DFT results

half-Heusler BiNiLu in F-43m, No. 216 was studied in r2SCAN meta-GGA, where its conventional cell volume (12 atoms) equals 258.0 Å³.